NaSrHfNbO6 in F-43m
functional: SevenNet-0 (machine-learned potential)
mean atomic volume: 13.6 A^3/atom

tetragonal PbPd7Sm8Sb16 in I-4m2, #119
functional: r²SCAN
mean atomic volume: 24.6 A^3/atom